Mg12AuIn3 in P4/mmm, tetragonal by r2SCAN -> electrons per atom (filled shells, Au 5d) 9.8, band centre from the Fermi level (filled shells, Au 5d) -4.99 eV, electrons per atom (filled shells, In 5s) 1.7, band centre from the Fermi level (filled shells, In 5s) -5.60 eV, electrons per atom (filled shells, In 5p) 3.6, band centre from the Fermi level (filled shells, In 5p) -2.50 eV
Ti10C9 in C2/c by r2SCAN -> electrons per atom (filled shells, Ti 3d) 2.7, electrons per atom (filled shells, C 2p) 3.4, band centre from the Fermi level (filled shells, C 2p) -3.14 eV
Sr2Pd6P3 in P-62m, hexagonal by r2SCAN -> electrons per atom (filled shells, Pd 4d) 9.3, band centre from the Fermi level (filled shells, Pd 4d) -3.21 eV, electrons per atom (filled shells, P 3p) 3.9, band centre from the Fermi level (filled shells, P 3p) -4.01 eV
SrGe(AsO4)2 in C2/m, monoclinic by r2SCAN -> electrons per atom (filled shells, As 4p) 1.2, band centre from the valence band top (filled shells, As 4p) -4.74 eV, electrons per atom (filled shells, O 2p) 5.0, band centre from the valence band top (filled shells, O 2p) -2.45 eV
AuTeBr8 in P-1, triclinic by r2SCAN+rVV10 -> electrons per atom (filled shells, Au 5d) 9.2, band centre from the valence band top (filled shells, Au 5d) -4.05 eV, electrons per atom (filled shells, Te 5s) 1.9, band centre from the valence band top (filled shells, Te 5s) -11.30 eV, electrons per atom (filled shells, Te 5p) 2.9, electrons per atom (filled shells, Br 4p) 5.2
Sr2Cu3ZnGe4 in P-4m2 by r2SCAN -> electrons per atom (filled shells, Ge 4p) 3.5, band centre from the Fermi level (filled shells, Ge 4p) -2.74 eV
C14H14N2O4Zn in P-1 by r2SCAN+rVV10 -> electrons per atom (filled shells, C 2p) 2.7, band centre from the valence band top (filled shells, C 2p) -4.98 eV, electrons per atom (filled shells, O 2p) 4.8, band centre from the valence band top (filled shells, O 2p) -2.88 eV
LaCeHgO2 in I4mm by r2SCAN -> electrons per atom (filled shells, La 5d) 1.6, band centre from the Fermi level (filled shells, La 5d) -3.98 eV, electrons per atom (filled shells, La 4f) 0.2, band centre from the Fermi level (filled shells, La 4f) -3.66 eV, electrons per atom (filled shells, Ce 5d) 1.6, band centre from the Fermi level (filled shells, Ce 5d) -4.20 eV
CsPaOSe2 in P2_1/m, monoclinic by r2SCAN+rVV10 -> electrons per atom (filled shells, Cs 5p) 6.0, band centre from the valence band top (filled shells, Cs 5p) -7.05 eV, electrons per atom (filled shells, Pa 6d) 2.3, band centre from the valence band top (filled shells, Pa 6d) -2.99 eV, electrons per atom (filled shells, Pa 5f) 1.6, band centre from the valence band top (filled shells, Pa 5f) -1.46 eV
BaAg2BiF8 in Pmn21 by r2SCAN -> electrons per atom (filled shells, Bi 6p) 0.9, band centre from the Fermi level (filled shells, Bi 6p) -5.08 eV, electrons per atom (filled shells, F 2p) 5.7, band centre from the Fermi level (filled shells, F 2p) -3.73 eV
SrInBi in P3m1 by r2SCAN+rVV10 -> electrons per atom (filled shells, Bi 6p) 3.9, band centre from the valence band top (filled shells, Bi 6p) -2.70 eV
LaPdAs in P6_3/mmc, hexagonal by r2SCAN -> electrons per atom (filled shells, La 5d) 1.9, band centre from the Fermi level (filled shells, La 5d) -3.27 eV, electrons per atom (filled shells, La 4f) 0.2, band centre from the Fermi level (filled shells, La 4f) -2.34 eV, electrons per atom (filled shells, Pd 4d) 9.3, band centre from the Fermi level (filled shells, Pd 4d) -3.68 eV
BiCmCl6 in C2 by r2SCAN+rVV10 -> electrons per atom (filled shells, Cl 3p) 5.4, band centre from the valence band top (filled shells, Cl 3p) -1.72 eV
indium β-alumina (InAl11O17) by r2SCAN -> electrons per atom (filled shells, O 2p) 5.2, band centre from the valence band top (filled shells, O 2p) -4.08 eV
CsKIn2I8 in R-3, rhombohedral by r2SCAN+rVV10 -> electrons per atom (filled shells, In 5p) 1.6, electrons per atom (filled shells, I 5p) 5.3, band centre from the valence band top (filled shells, I 5p) -1.10 eV
Ag2SbAsTe4 in P2/m, monoclinic by r2SCAN+rVV10 -> electrons per atom (filled shells, Te 5p) 4.3, band centre from the Fermi level (filled shells, Te 5p) -3.16 eV
C3H6BiI2NS2 in C2/c, monoclinic by r2SCAN+rVV10 -> electrons per atom (filled shells, I 5p) 5.3, band centre from the valence band top (filled shells, I 5p) -1.01 eV
C15H16Br2Cl2O4V in P2/c, monoclinic by r2SCAN+rVV10 -> electrons per atom (filled shells, O 2p) 4.3, band centre from the valence band top (filled shells, O 2p) -4.28 eV, electrons per atom (filled shells, Br 4p) 5.5, band centre from the valence band top (filled shells, Br 4p) -1.58 eV, electrons per atom (filled shells, Cl 3p) 5.1, band centre from the valence band top (filled shells, Cl 3p) -3.38 eV
MgZnMn2O6 in R3, rhombohedral by r2SCAN+U -> electrons per atom (filled shells, Zn 3d) 9.9, band centre from the valence band top (filled shells, Zn 3d) -4.46 eV, electrons per atom (filled shells, Mn 3d) 4.8, band centre from the valence band top (filled shells, Mn 3d) -3.82 eV, electrons per atom (filled shells, O 2p) 5.1, band centre from the valence band top (filled shells, O 2p) -2.84 eV
NdVO4 in I4_1/amd, tetragonal by r2SCAN -> electrons per atom (filled shells, Nd 5d) 1.1, band centre from the valence band top (filled shells, Nd 5d) -2.41 eV, electrons per atom (filled shells, V 3d) 2.9, band centre from the valence band top (filled shells, V 3d) -2.85 eV, electrons per atom (filled shells, O 2p) 4.8, band centre from the valence band top (filled shells, O 2p) -1.78 eV
Ca3Rh2Zn3 in Pnma, orthorhombic by r2SCAN -> electrons per atom (filled shells, Rh 4d) 9.0, band centre from the Fermi level (filled shells, Rh 4d) -2.01 eV, electrons per atom (filled shells, Zn 3d) 10, band centre from the Fermi level (filled shells, Zn 3d) -7.20 eV
Y2Mg3In4 in Cmce by r2SCAN -> electrons per atom (filled shells, Y 4d) 2.2, band centre from the Fermi level (filled shells, Y 4d) -1.54 eV, electrons per atom (filled shells, In 5s) 1.3, band centre from the Fermi level (filled shells, In 5s) -5.68 eV, electrons per atom (filled shells, In 5p) 2.8, band centre from the Fermi level (filled shells, In 5p) -2.39 eV
Cs2TlCl5 in Pnma, orthorhombic by r2SCAN+rVV10 -> electrons per atom (filled shells, Cs 5p) 6.0, band centre from the valence band top (filled shells, Cs 5p) -5.79 eV, electrons per atom (filled shells, Tl 6s) 1.0, band centre from the valence band top (filled shells, Tl 6s) -5.55 eV, electrons per atom (filled shells, Tl 6p) 1.4, electrons per atom (filled shells, Cl 3p) 5.5
NaZnRhF6 in P-31c by r2SCAN -> electrons per atom (filled shells, Zn 3d) 10, band centre from the valence band top (filled shells, Zn 3d) -4.44 eV, electrons per atom (filled shells, Rh 4d) 7.1, band centre from the valence band top (filled shells, Rh 4d) -1.74 eV, electrons per atom (filled shells, F 2p) 5.6, band centre from the valence band top (filled shells, F 2p) -4.30 eV
Ca3Ta2O8 in C2/c, monoclinic by r2SCAN -> electrons per atom (filled shells, Ta 5d) 2.3, band centre from the valence band top (filled shells, Ta 5d) -3.38 eV, electrons per atom (filled shells, O 2p) 5.1, band centre from the valence band top (filled shells, O 2p) -1.94 eV
Hf4CuIn in P4/mmm by r2SCAN -> electrons per atom (filled shells, In 5p) 2.4, band centre from the Fermi level (filled shells, In 5p) -2.94 eV
CaCu5-type ThFe5 by r2SCAN -> electrons per atom (filled shells, Th 6d) 3.2, band centre from the Fermi level (filled shells, Th 6d) -2.67 eV, electrons per atom (filled shells, Th 5f) 0.6, band centre from the Fermi level (filled shells, Th 5f) -1.62 eV, electrons per atom (filled shells, Fe 3d) 6.7, band centre from the Fermi level (filled shells, Fe 3d) -2.43 eV
CsTlF3 in Fm-3m, cubic by r2SCAN -> electrons per atom (filled shells, F 2p) 5.7, band centre from the valence band top (filled shells, F 2p) -3.07 eV
CdSe in I4/m by r2SCAN+rVV10 -> electrons per atom (filled shells, Cd 4d) 10, band centre from the valence band top (filled shells, Cd 4d) -7.93 eV, electrons per atom (filled shells, Se 4p) 5.2, band centre from the valence band top (filled shells, Se 4p) -1.92 eV
Sr2La2MgRu3O12 in P2_1/c, monoclinic by r2SCAN -> electrons per atom (filled shells, O 2p) 5.0, band centre from the Fermi level (filled shells, O 2p) -4.05 eV
C9H14AgN5S3 in P6_3/m, hexagonal by r2SCAN+rVV10 -> electrons per atom (filled shells, H 1s) 0.6, band centre from the valence band top (filled shells, H 1s) -6.62 eV, electrons per atom (filled shells, S 3p) 4.4, band centre from the valence band top (filled shells, S 3p) -2.94 eV
Sc3Au in Immm, orthorhombic by r2SCAN -> electrons per atom (filled shells, Sc 3d) 1.9, band centre from the Fermi level (filled shells, Sc 3d) -1.20 eV, electrons per atom (filled shells, Au 5d) 9.5, band centre from the Fermi level (filled shells, Au 5d) -5.27 eV